First-principles data

| Crystal | Symmetry | Case | Theory | Surface energy [J m-2] |
|---|---|---|---|---|
| FeCoGa | I4mm | (110) surface, ending in FeCoGa over FeCoGa | r²SCAN | 1.58 |